Q: What does GGA-PBE give for Cs2BeSiS4 (C2, No. 5)?
A: The cell volume V is 481.8 Å³ and the number of formula units Z is 2.

Q: What does r²SCAN give for BaZnTi2N4 (Pmma, No. 51)?
A: The unit cell volume (16 atoms) is 236.0 Å³.

Task: estimate the MACE-MPA-0+D3(BJ) (machine-learned potential) result for Rb4IrO4 (C2/m).
Answer: unit-cell volume (18 atoms) 385.9 Å³

Task: estimate the GGA-PBEsol result for ε-Ni3N.
Answer: cell volume 75.88 Å³ and number of atoms in the cell 8

Task: estimate the GGA-PBE result for Na2HgO2 (I4/mmm, No. 139).
Answer: cell volume V (Z = 2) 162.0 Å³

Q: What does r²SCAN give for Nb15Al3Sn2 (R-3, No. 148)?
A: The unit cell volume (hexagonal axes, Z = 6) is 2149 Å³.

Task: estimate the r²SCAN+D4 result for GeSe (Cmcm, No. 63).
Answer: cell volume V 212.4 Å³ and number of formula units Z 4

Q: What does LDA give for ZrNi2Cu3 (P6/mmm, No. 191)?
A: The cell volume V (Z = 1) is 74.87 Å³ and the volume per atom is 12.48 Å³.